DFT results

CaNiMoO4(O2) (P-1) by r2SCAN+U → maximum magnetic moment on an individual atom 1.65 Bohr magnetons, saturation magnetisation μ_0M_s 0.00 T, energetic preference for ferromagnetism over the lowest-lying alternative ordering -23 meV per magnetic atom
B8C4SeS3 (C2, No. 5) by RPA@r2SCAN → formation enthalpy -0.25 eV per atom
AgScF5 (Immm, No. 71) by r²SCAN → average net Bader charge per Ag atom 1.35 e, average net Bader charge per Sc atom 2.27 e, average net Bader charge per F atom -0.72 e
MnGeF4 (Pmn2_1, No. 31) by HSE → high-frequency relative permittivity 2.50, index of refraction 1.58, optical anisotropy Δn 0.010, below-bandgap Fresnel reflectance 0.051, electronic polarisability 7.08 Å³ per formula unit
amorphous HfSiNO (atomic ratio Hf:Si:N:O = 18.2:18.2:18.2:45.5), antisite Si on the O site, mean across sites by HSE (remark: this method failed its lab check in oxides; a learned potential made the glass; often metastable) → (+/−) level relative to the valence band maximum 2.92 eV, (+/−) level's depth below the conduction band minimum 1.46 eV
C10H24Cu2N4O8 (P-1, No. 2), under 4 GPa by LDA (remark: not the ground state) → calculated direct band gap 0.331 eV
NiAs-type barium oxide (P6_3/mmc, No. 194), holes by HSE06 + spin-orbit coupling → Seebeck coefficient (1e+18 cm⁻³ doping, 300 K) 678 μV/K, Seebeck coefficient (1e+19 cm⁻³ doping, 300 K) 480 μV/K, Seebeck coefficient (1e+20 cm⁻³ doping, 300 K) 289 μV/K, Seebeck coefficient (1e+21 cm⁻³ doping, 300 K) 137 μV/K
K2TlNpBr6 (P2_1/c, No. 14) by r2SCAN+rVV10 → magnitude of the spin contribution to the neptunium magnetic moment in the presence of SOC 3.63 Bohr magnetons, total spin magnetic moment with spin-orbit coupling 3.88 μB per formula unit
Al2CF2 (P-3m1, No. 164) by LDA → formation enthalpy -1.88 eV per atom
YPd2O4 (I4_1/a, No. 88) by r²SCAN → bulk modulus 175 GPa
Rb2PaF6 (P4_2/mnm, No. 136) by r²SCAN → ΔE to next VB (same spin) 0.00 eV
Cs3(B12H12)Br (R-3m, No. 166), (10-11) surface, outermost layer half a plane of Cs2Br, subsurface H by r²SCAN → filled surface-state level above Ev 0.26 eV, E_CBM − ESS (lowest unoccupied surface state) 0.49 eV, mean tensile surface stress (τ11 + τ22)/2 -0.1 N/m
amorphous Sn53In35Zn12 oxide by r2SCAN+rVV10 (remark: a learned potential made the glass; this method failed its lab check; its conductivities tend to be low) → Allen-Feldman thermal conductivity at 600 K 0.929 W m-1 K-1
D03 Ta3W (Fm-3m) by r²SCAN → average volume per atom 17.4 Å³/atom
rhombohedral lithium niobate (R3c, No. 161), interstitial Li by DD-RSH-CAM (remark: further charges may be stable) → zero-phonon line for hole capture in charge state 0 5.04 eV, Franck-Condon shift dFC for capture of a hole by a center of charge 0 0.94 eV, luminescence band maximum for radiative capture of a hole by the defect with charge 0 4.10 eV, full width at half maximum of the emission band at 300 K for hole capture at charge 0 0.72 eV
TiPtCu4 (F-43m, No. 216) by HSE → isotropic Poisson ratio (VRH) 0.347, polycrystalline P-wave velocity 4.840 km/s, transverse elastic wave velocity in the polycrystal 2.343 km/s, θD from the mean sound velocity 334.9 K
KTeOF3 (P2_1, No. 4) by r2SCAN + spin-orbit coupling → valence-band spin-splitting energy 0.00 meV, SOC-induced conduction-band spin splitting 33 meV
BaCa2Zn2Sn2 (R-3m, No. 166) by r²SCAN → N(EF) 0.10 per eV per atom
Tl4Mg3MnF12 (Im-3m) by r2SCAN+U → principal EFG component Vzz at the Tl site 1.70 ×10²¹ V/m², thallium electric field gradient (EFG) asymmetry parameter 0.00, principal EFG component Vzz at the Mg site -0.72 ×10²¹ V/m², magnesium electric field gradient (EFG) asymmetry parameter 0.00, absolute value of eQV_zz/h at the magnesium nucleus 3.48 MHz, highest nuclear quadrupole resonance frequency of magnesium 1.04 MHz
chalcopyrite-type silver iron sulfide by r²SCAN → principal EFG component Vzz at the Ag site 3.90 ×10²¹ V/m², silver electric field gradient (EFG) asymmetry parameter 0.00, principal EFG component Vzz at the Fe site -0.37 ×10²¹ V/m², iron electric field gradient (EFG) asymmetry parameter 0.00, principal EFG component Vzz at the S site -1.13 ×10²¹ V/m², sulfur electric field gradient (EFG) asymmetry parameter 0.84
Cu2ZnGeTe4 (Ama2, No. 40), uniaxially strained by -0.75% along [010] by HSE → calculated direct band gap 0.360 eV
downeyite (selenium dioxide) by HSE06+BSE → EB of the lowest-lying direct exciton 0.954 eV, lowest bright exciton energy 4.389 eV, threshold energy for strong absorption (10 per micrometer) 4.222 eV, reflectivity at 589 nm 13.84 %, RI at 589 nm 2.184 [experiment: refractive index = 1.76 (at 589 nm)]
A-site-ordered perovskite LuCu3Fe4O12 by HSE → high-frequency relative permittivity 7.86, index of refraction 2.80, optical anisotropy Δn 0.000, below-bandgap Fresnel reflectance 0.225, electronic polarisability 33.0 Å³ per formula unit
amorphous Fe-B-Co (14 at.% B and 5 at.% Co, balance Fe) by r²SCAN (remark: a learned potential made the glass) → harmonic specific heat at 100 K 0.234 J g⁻¹ K⁻¹, harmonic specific heat at 150 K 0.330 J g⁻¹ K⁻¹, harmonic specific heat at 200 K 0.385 J g⁻¹ K⁻¹, harmonic specific heat at 250 K 0.419 J g⁻¹ K⁻¹, harmonic specific heat at 300 K 0.441 J g⁻¹ K⁻¹, harmonic specific heat at 400 K 0.465 J g⁻¹ K⁻¹
RhSn2 (Cmce, No. 64), (001) surface, outermost layer half a plane of Sn, subsurface Sn by r²SCAN → mean tensile surface stress (τ11 + τ22)/2 -0.1 N/m
La2Rh5Ga2Sn (P4/mbm) by r²SCAN → 450 nm reflectance 42 %, 550 nm reflectance 52 %, 633 nm reflectance 54 %, 650 nm reflectance 53 %
NbNiSi (Imm2, No. 44) by BEEF-vdW → average volume per atom 13.7 Å³/atom
NiRuZnGe (F-43m, No. 216) by r²SCAN → 450 nm reflectance 46 %, 550 nm reflectance 50 %, 633 nm reflectance 56 %, 650 nm reflectance 55 %
CaLaPdGe2 (C2/m, No. 12) by r²SCAN → per-atom electron population of the occupied Ge(4s) states 1.5, Ge 4s-band center vs. EF (occupied states) -8.43 eV, per-atom electron population of the occupied Ge(4p) states 3.1, Ge 4p-band center vs. EF (occupied states) -2.35 eV
SnSiF6 (Fm-3m, No. 225) by r²SCAN → C11 133 GPa, C12 25.0 GPa, C44 4.1 GPa
P-3m1 CaO2H2 (0001)/R-3m cesium oxide (0001) interface, coincidence cell 2 by r2SCAN+rVV10 → ideal work of separation (W_sep) 0.177 J m-2, shortest distance across the interface 2.63 Å, interface dipole potential -0.165 eV
CrPTe3 (C2/m) by rev-vdW-DF2 → density of states within about 0.2 eV of the Fermi energy 0.364 states/eV per atom, spin polarization near the Fermi level -3.19 %, highest spin moment of any atom 2.810 Bohr magnetons